1. AgCdSc4 (Cmmm): r2SCAN meta-GGA cell volume (Z = 2) 270.2 Å³
2. Li3SbSe4 (I-42m): PET-OMAD-S (machine-learned potential) conventional cell volume 395.6 Å³, number of atoms in the cell 16